When the Mg-Ni-Au compound MgNiAu6 in #123 is calculated with r2SCAN, the hull distance is 68 meV/atom, the cohesive energy is 3.50 eV atom⁻¹, the electronic density of states at the Fermi level N(EF) is 0.36 per eV per atom, the γ_band is 6.72 mJ/(mol K²), the crystallographic density Dx is 15.9 g/cm³ and the heat of formation with spin-orbit effects included is -0.157 eV atom⁻¹.

We ran r2SCAN on the Sr-Zn-In compound Sr2Zn7In in #115 and found that its hull distance is 43 meV/atom, its cohesive energy is 1.90 eV atom⁻¹, its electronic density of states at the Fermi level N(EF) is 0.44 per eV per atom, its γ_band is 10.4 mJ/(mol K²) and its crystallographic density Dx is 5.94 g/cm³.

We ran r2SCAN on La2AlSi2 (lanthanum aluminum silicide) in #127 and found that its hull distance is 91 meV/atom, its cohesive energy is 4.84 eV atom⁻¹, its electronic density of states at the Fermi level N(EF) is 0.44 per eV per atom, its γ_band is 5.15 mJ/(mol K²) and its crystallographic density Dx is 5.05 g/cm³.

When the Ni-Au-Al compound Ni5AuAl6 in #65 is calculated with r2SCAN, the hull distance is 47 meV/atom, the cohesive energy is 4.60 eV atom⁻¹, the electronic density of states at the Fermi level N(EF) is 0.34 per eV per atom, the γ_band is 9.7 mJ/(mol K²), the crystallographic density Dx is 7.25 g/cm³ and the heat of formation with spin-orbit effects included is -0.591 eV atom⁻¹.

We ran r2SCAN on Sr4Pd2In3 in C2/m and found that its hull distance is 79 meV/atom, its cohesive energy is 3.07 eV atom⁻¹, its electronic density of states at the Fermi level N(EF) is 0.45 per eV per atom, its γ_band is 9.45 mJ/(mol K²) and its crystallographic density Dx is 5.46 g/cm³.

We ran r²SCAN+rVV10 on inverse perovskite Nd3PbN (remark: 4f levels left out) and found that its hull distance is 0.0 meV/atom, its electronic density of states at the Fermi level N(EF) is 0.58 per eV per atom, its γ_band is 6.85 mJ/(mol K²), its crystallographic density Dx is 8.69 g/cm³ and its heat of formation with spin-orbit effects included is -1.083 eV atom⁻¹.

When Hf2RhAl3 in R-3m is calculated with r2SCAN, the hull distance is 0.0 meV/atom, the cohesive energy is 5.57 eV atom⁻¹, the electronic density of states at the Fermi level N(EF) is 0.63 per eV per atom, the γ_band is 8.88 mJ/(mol K²), the crystallographic density Dx is 8.99 g/cm³ and the heat of formation with spin-orbit effects included is -0.745 eV atom⁻¹.

When Sr8ZnAl2 in C2/m is calculated with r2SCAN, the hull distance is 35 meV/atom, the cohesive energy is 2.19 eV atom⁻¹, the electronic density of states at the Fermi level N(EF) is 0.52 per eV per atom, the γ_band is 13.4 mJ/(mol K²) and the crystallographic density Dx is 3.10 g/cm³.

When Ta5Ge3C in P63/mcm is calculated with r2SCAN, the hull distance is 4 meV/atom, the cohesive energy is 7.03 eV atom⁻¹, the electronic density of states at the Fermi level N(EF) is 0.31 per eV per atom, the γ_band is 6.48 mJ/(mol K²), the crystallographic density Dx is 13.87 g/cm³ and the heat of formation with spin-orbit effects included is -0.471 eV atom⁻¹.

We ran r2SCAN on Sc6SnSe3S2 in #12 and found that its hull distance is 82 meV/atom, its cohesive energy is 5.11 eV atom⁻¹, its electronic density of states at the Fermi level N(EF) is 0.40 per eV per atom, its γ_band is 11.4 mJ/(mol K²), its crystallographic density Dx is 4.68 g/cm³ and its heat of formation with spin-orbit effects included is -1.700 eV atom⁻¹.

When NbCoB3 (niobium cobalt boride) in #63 is calculated with r2SCAN, the hull distance is 9 meV/atom, the cohesive energy is 6.51 eV atom⁻¹, the electronic density of states at the Fermi level N(EF) is 0.26 per eV per atom, the γ_band is 3.10 mJ/(mol K²) and the crystallographic density Dx is 7.07 g/cm³.

When the La-Pt compound La7Pt16 in #121 is calculated with r2SCAN, the hull distance is 0.0 meV/atom, the cohesive energy is 6.30 eV atom⁻¹, the electronic density of states at the Fermi level N(EF) is 0.62 per eV per atom, the γ_band is 33.8 mJ/(mol K²), the crystallographic density Dx is 14.31 g/cm³ and the heat of formation with spin-orbit effects included is -1.118 eV atom⁻¹.